Simulation summary

Formula	Space group	Theory	Result
rhombohedral Ga4C3	R-3m	r²SCAN+D3(BJ)-ATM	cell volume V (hexagonal axes) 256.7 Å³; number of formula units Z 3
monoclinic HfSn2Se6	C2/m	rev-vdW-DF2	cell volume V (Z = 2) 468.7 Å³